Simulation summary

formula, symmetry, system, theory, remark, result
Fe1 Ge1 Rh1 Ru1, "F-43m, cubic", -, HSE06 hybrid DFT, -, magnetic moment per atom 1.25 μB per atom
KAc2OsSe6, Fm-3m, -, DFT-LDA, doubtful, E_form -0.79 eV per atom
La2 Pd3 Sb1, "P6_3/mmc, hexagonal", -, r2SCAN meta-GGA, -, average partial charge on lanthanum by Bader partitioning 1.64 e; average partial charge on palladium by Bader partitioning -0.85 e; average partial charge on antimony by Bader partitioning -0.72 e
Pd1 Sr2, "Pnma, orthorhombic", -, r2SCAN+rVV10, -, E_form -0.39 eV per atom
Hf5 Sb3 Zn1, "P6_3/mcm, hexagonal", -, r2SCAN meta-GGA, -, electron-phonon resistivity at 300 K 50.0 μΩ-cm
ordered BaS0.5Te0.5, "P4/mmm, tetragonal", -, DFT (PBEsol), -, computed bandgap 1.55 eV
WC(10-10) (P-6m2)/CuCrO2(1-102) (R-3m) junction, -, -, r2SCAN+rVV10, -, shortest distance across the interface 2.06 angstrom; interfacial dipole 0.48 eV
Be1 Se1 Te1 Zn1, "R3m, rhombohedral", temperature: 300, Boltzmann equation in r2SCAN+rVV10, -, "r²SCAN+rVV10 κl,avg at room temperature 21.9 W/mK; smallest eigenvalue of the κL tensor at room temperature (r2SCAN-BTE) 19.15 W/mK; κL anisotropy (max/min) at room temperature from the r²SCAN phonon BTE 1.22; mean relative phonon linewidth at room temperature (BTE, r2SCAN) 0.54 %; r2SCAN BTE coherent share of κ_lat at room temperature 0.25 %"
Ag3 Ga3 Mg1, "R-3, rhombohedral", "neutral magnesium vacancy, 28-atom cell, from the pure elements", r2SCAN meta-GGA, -, energy of formation 0.79 eV
Cu(ClO4)2·8H2O, "P2_1/c, monoclinic", -, r2SCAN+rVV10, -, NN H–O separation 0.97 angstrom; NN Cl–O separation 1.43 angstrom; NN Cu–O separation 1.94 angstrom
As4 Ba1 In2 Sr2, "C2/m, monoclinic", -, r2SCAN+rVV10, -, ⟨V_Bader⟩(Ba) 26.6 Å3; ⟨V_Bader⟩(Sr) 21.4 Å3; ⟨V_Bader⟩(In) 23.1 Å3; ⟨V_Bader⟩(As) 36.4 Å3
F1 H1, "Cmcm, orthorhombic", -, r2SCAN+rVV10, -, computed bandgap 8.15 eV
Mo1 Se1 Te3 W1, "P3m1, trigonal", -, r2SCAN+rVV10 shifted to the HSE06 gap, -, n∞ 3.87; high-frequency dielectric constant 15.0; n(589 nm) 4.64; zero-frequency electronic birefringence Δn(0) 0.798; Δn at 589 nm 0.975; direct absorption onset at α = 1 μm⁻¹ 1.31 eV
Hf1 In1 Te2, "R-3m, rhombohedral", -, PET-OMat-S (machine-learned potential), -, elastic modulus C44 2.79 GPa; VRH Poisson's ratio 0.332
Au1 Cu1 Pt4 Sn2, "Amm2, orthorhombic", -, SOGGA, -, atomic volume 15.9 Å³ per atom
Ca2 Hf7 O16, "R-3, rhombohedral", -, HSE06 hybrid DFT, -, computed minimum direct band gap 6.01 eV
F6 Fr2 Pt1, "Fm-3m, cubic", on the lattice of Fr2NiF6, HSE06 hybrid DFT, -, mean NN distance 2.237 angstrom; average distance from the Pt site to its 6 nearest neighbors 1.943 angstrom
In5 Sn1 Y6, "Immm, orthorhombic", -, r2SCAN meta-GGA, -, reflectivity (450 nm) 61 %; reflectivity (550 nm) 60 %; reflectivity (633 nm) 60 %; reflectivity (650 nm) 60 %
Au1 K2 O6 Te1, "C2/m, monoclinic", -, HSE06 hybrid DFT, -, computed band gap in one spin channel 3.64 eV
BaCdGe, P63/mmc, -, HSE06 + spin-orbit coupling, -, "S (undoped, 300 K) -10 uV/K; S (undoped, 600 K) 1 uV/K; S (undoped, 900 K) 7 uV/K"
Ca4MgZn, F-43m, -, r2SCAN meta-GGA, -, elastic tensor component C11 44.4 GPa; elastic tensor component C12 14.7 GPa; elastic tensor component C44 10.9 GPa
Mg2ZnTe3, Cc, "wavelength: 355, thickness: 2000, diameter: 80, bias: 5, gap: HSE06, bands: semilocal, hole mobility: 270, shift: 0.58", "HSE06, with r2SCAN's spin-orbit correction and a shift set by hand", with an input set by hand, computed band gap energy Eg of the photodiode material 3.26 eV
Mo7 Rh6, "R-3m, rhombohedral", -, r2SCAN meta-GGA, -, "near-Fermi-level density of states (DOS, window half-width ≈ 0.4 eV) 0.859 states/eV per atom"
Ge3 La3 Y2, "P6_3/mcm, hexagonal", -, r2SCAN meta-GGA, -, number of electrons outside the atoms per formula unit 0.11
LaPO4, P6222, at 600 K, r2SCAN meta-GGA, -, a-axis lattice thermal conductivity of a single 100 nm grain 1.6 W/mK; lattice thermal conductivity κL of an individual 100 nm crystallite along the b axis 1.6 W/mK; intragrain lattice thermal conductivity along c for a grain size of 100 nm 2.5 W/mK
Cu1 Pd1 Sc1, "Cmcm, orthorhombic", -, r2SCAN meta-GGA, -, atomic volume 16.3 Å³ per atom
Pd6 Sc1 Ti5, "Immm, orthorhombic", -, r2SCAN meta-GGA, -, NN Ti–Pd separation 2.67 angstrom; NN Sc–Pd separation 2.75 angstrom
Ba3 Cu11, "Immm, orthorhombic", -, r2SCAN meta-GGA, -, "5p-projected electron count per Ba site in the occupied bands 6.0; barium 5p band centre (filled states only, Fermi level at zero) -13.95 eV; 3d-projected electron count per Cu site in the occupied bands 9.8; copper 3d band centre (filled states only, Fermi level at zero) -2.97 eV"
Cu1 Pd1 Sc1 Y1, "F-43m, cubic", -, HSE06 hybrid DFT, -, "near-Fermi-level density of states (DOS, window half-width ≈ 0.2 eV) 0.572 states/eV per atom; mean carrier speed at the Fermi energy 6.322 10⁵ m/s; GH 26.98 GPa; Young's modulus (Voigt–Reuss–Hill average) 73.60 GPa; elastic modulus C11 138.2 GPa; elastic modulus C12 65.96 GPa"
Mn4 Ru1 Ta5, "P4/mmm, tetragonal", -, r2SCAN meta-GGA, -, G 126 GPa; E-modulus 326 GPa; Poisson's ratio (μ) 0.29; density 14.1 g/cm3; bulk modulus of elasticity 259 GPa; A^U 0.35
ZrTiS4 (2L), -, -, r2SCAN+rVV10, -, interfacial normal stiffness 65.8 GPa/nm; shear stiffness 18.7 GPa/nm; van der Waals gap (nucleus to nucleus) 2.92 angstrom
As2 Mn2 N1 Pr1 Sr1, "I4mm, tetragonal", -, r2SCAN meta-GGA, 4f moments left out, magnetic moment per atom 0.00 μB per atom